When Cl4 Cu2 Mg1 [I-42m] is calculated with HSE06+BSE, the binding energy Eb of the lowest-energy direct exciton is 0.677 eV, the first bright exciton energy EX is 2.750 eV and the refractive index n at 589 nm with electron-hole interaction is 1.865.
We ran HSE06+BSE on Cs1 F6 Ge2 Na1 [Pm] and found that its binding energy Eb of the lowest-energy direct exciton is 1.894 eV, its first bright exciton energy EX is 3.268 eV and its refractive index n at 589 nm with electron-hole interaction is 1.655.
We ran HSE06+BSE on KScO2 [P63/mmc] (at 10 GPa) and found that its binding energy Eb of the lowest-energy direct exciton is 0.755 eV, its first bright exciton energy EX is 5.359 eV and its refractive index n at 589 nm with electron-hole interaction is 2.039.
We ran HSE06+BSE on C6H16Al2Cl4N2 [P-1] and found that its binding energy Eb of the lowest-energy direct exciton is 1.705 eV, its first bright exciton energy EX is 5.826 eV and its refractive index n at 589 nm with electron-hole interaction is 1.694.
Measurements on unstrained SrTiO3 (cubic, Pm-3m) find a refractive index of 2.4082 (at 589 nm). When tetragonal SrTiO3 [I4/mcm] (-0.75% biaxial strain in the (110) plane) is calculated with HSE06+BSE, the binding energy Eb of the lowest-energy direct exciton is 0.370 eV and the refractive index n at 589 nm with electron-hole interaction is 2.484.
When wolframite InNbO4 (+1% uniaxial strain along [010]) is calculated with G0W0+BSE, the binding energy Eb of the lowest-energy direct exciton is 0.530 eV, the first bright exciton energy EX is 4.855 eV, the optical reflectivity at a wavelength of 589 nm is 15.14 % and the refractive index n (λ = 589 nm) is 2.274.
When C2H8ClNOPb [P-1] is calculated with G0W0+BSE, the binding energy Eb of the lowest-energy direct exciton is 1.809 eV and the first bright exciton energy EX is 3.358 eV.
We ran HSE06+BSE on Ba1 Mo2 O8 Pb1 [I-4] and found that its binding energy Eb of the lowest-energy direct exciton is 1.179 eV, its first bright exciton energy EX is 3.670 eV and its refractive index n at 589 nm with electron-hole interaction is 2.259.
We ran HSE06+BSE on Al1 Mo2 O8 Tl1 [P-3m1] and found that its binding energy Eb of the lowest-energy direct exciton is 2.122 eV, its first bright exciton energy EX is 4.012 eV and its refractive index n at 589 nm with electron-hole interaction is 1.941.
When Ca4 F4 Se1 Te1 [Cmmm] is calculated with HSE06+BSE, the binding energy Eb of the lowest-energy direct exciton is 0.658 eV.
When Ag1 Nb1 O4 Rb2 [I-4] is calculated with HSE06+BSE, the binding energy Eb of the lowest-energy direct exciton is 1.532 eV, the first bright exciton energy EX is 2.920 eV and the refractive index n at 589 nm with electron-hole interaction is 1.901.
When La2 Nb1 O8 V1 [I-4m2] is calculated with HSE06+BSE (remark: doubtful), the binding energy Eb of the lowest-energy direct exciton is 1.581 eV, the first bright exciton energy EX is 3.808 eV and the refractive index n at 589 nm with electron-hole interaction is 2.072.
When Ba1 F6 Sn2 [Immm] is calculated with HSE06+BSE, the binding energy Eb of the lowest-energy direct exciton is 0.888 eV, the first bright exciton energy EX is 4.199 eV and the refractive index n at 589 nm with electron-hole interaction is 2.011.
We ran HSE06+BSE on Al4 Ge1 O8 [C2/m] (+2% uniaxial strain along [100]) and found that its binding energy Eb of the lowest-energy direct exciton is 0.755 eV and its refractive index n at 589 nm with electron-hole interaction is 1.776.
When Li2 O4 Rb1 V1 [I-42m] is calculated with HSE06+BSE, the binding energy Eb of the lowest-energy direct exciton is 2.515 eV, the first bright exciton energy EX is 3.477 eV and the refractive index n at 589 nm with electron-hole interaction is 1.844.
When scheelite LuNbO4 [I41/a] is calculated with HSE06+BSE (remark: doubtful), the binding energy Eb of the lowest-energy direct exciton is 0.808 eV, the first bright exciton energy EX is 5.071 eV and the refractive index n at 589 nm with electron-hole interaction is 2.224.